Crystal; Symmetry; System; Method; Remark; Result
Sr4CaS5; I4/mmm; at 600 K; r2SCAN+rVV10; -; "κ_lat 4.2 W/(m·K); isotope-pure lattice thermal conductivity (LTC) 4.2 W/(m·K); lattice thermal conductivity at a grain size of 100 nm 2.8 W/(m·K); lattice heat diffusivity 2.7 mm²/s; ρc_v 1.54 MJ/(m³ K); heat-capacity-weighted anharmonic linewidth-to-frequency ratio in percent 3.8"
monoclinic Mg3PdO2(BO3)2; C2/m, No. 12; absolute temperature 300 K; r2SCAN; -; "κL along a 13 W/(m·K); lattice thermal conductivity κl in the b direction 38 W/(m·K); κ_lat (c axis) 24 W/(m·K)"
monoclinic Y2NiCoO6; P2_1/c, No. 14; absolute temperature 600 K; r2SCAN+U; -; "κ_lat 3.8 W/(m·K); isotope-pure lattice thermal conductivity (LTC) 3.8 W/(m·K); lattice thermal conductivity at a grain size of 100 nm 3.2 W/(m·K); lattice heat diffusivity 1.0 mm²/s; ρc_v 3.63 MJ/(m³ K); heat-capacity-weighted anharmonic linewidth-to-frequency ratio in percent 3.6"
trigonal CoPtRuO6; P-31c, No. 163; absolute temperature 300 K; r2SCAN+U; "metallic, and in good metals electrons carry most of the heat; the lattice part leaves out scattering by electrons, so may be too high"; "κL along a 10 W/(m·K); lattice thermal conductivity κl in the b direction 10 W/(m·K); κ_lat (c axis) 6.4 W/(m·K)"
MnUO4; Imma; at 600 K; r2SCAN+U; -; "κL along a 3.7 W/(m·K); lattice thermal conductivity κl in the b direction 4.2 W/(m·K); κ_lat (c axis) 2.6 W/(m·K)"
monoclinic hydrogen hexatitanate (Ti6O11(OH)2); C2/m, No. 12; absolute temperature 300 K; r2SCAN; -; "κ_lat 5.9 W/(m·K); isotope-pure lattice thermal conductivity (LTC) 5.9 W/(m·K); lattice thermal conductivity at a grain size of 100 nm 4.1 W/(m·K); lattice heat diffusivity 2.5 mm²/s; ρc_v 2.38 MJ/(m³ K)"
NiIn2GeO6; R3; at 300 K; r2SCAN+U; -; "κL along a 11 W/(m·K); lattice thermal conductivity κl in the b direction 11 W/(m·K); κ_lat (c axis) 10 W/(m·K)"
Cu2CdSnSe2S2; C2; at 300 K; r2SCAN; -; "κ_lat 4.3 W/(m·K); isotope-pure lattice thermal conductivity (LTC) 4.3 W/(m·K); lattice thermal conductivity at a grain size of 100 nm 1.9 W/(m·K); lattice heat diffusivity 2.5 mm²/s; ρc_v 1.71 MJ/(m³ K); heat-capacity-weighted anharmonic linewidth-to-frequency ratio in percent 3.6"
orthorhombic Sr4SbNTe; Cmcm, No. 63; absolute temperature 600 K; r2SCAN+rVV10; -; "κ_lat 1.0 W/(m·K); isotope-pure lattice thermal conductivity (LTC) 1.0 W/(m·K); lattice thermal conductivity at a grain size of 100 nm 0.86 W/(m·K); lattice heat diffusivity 0.77 mm²/s; ρc_v 1.32 MJ/(m³ K); heat-capacity-weighted anharmonic linewidth-to-frequency ratio in percent 6.8"
cubic Ba2ScIrO6; Fm-3m, No. 225; absolute temperature 300 K; r2SCAN; -; "κ_lat 9.0 W/(m·K); isotope-pure lattice thermal conductivity (LTC) 9.1 W/(m·K); lattice thermal conductivity at a grain size of 100 nm 5.5 W/(m·K); lattice heat diffusivity 3.6 mm²/s; ρc_v 2.52 MJ/(m³ K); heat-capacity-weighted anharmonic linewidth-to-frequency ratio in percent 1.8"
InGa3O6; Cm; at 300 K; r2SCAN; -; "κL along a 3.5 W/(m·K); lattice thermal conductivity κl in the b direction 5.9 W/(m·K); κ_lat (c axis) 2.3 W/(m·K)"